Simulation summary

orthorhombic Ge1 Pt1 Sc1 in Pnma
functional: r2SCAN
unit cell volume (Z = 4): 208.2 Å³
volume per atom: 17.35 Å³

rhombohedral Hf1 La2 Mg1 O6 in R-3
functional: r2SCAN+U
unit-cell volume (hexagonal axes, Z = 3): 392.1 Å³

Ga7NAs6 in R3m
functional: PBEsol
volume of the unit cell (hexagonal axes): 882.6 Å³
number of atoms in the cell: 42

tetragonal GaNbO4 (gallium niobate) in I-4m2
functional: SevenNet-0 (machine-learned potential)
cell volume V (12 atoms): 152.1 Å³
volume per atom: 12.68 Å³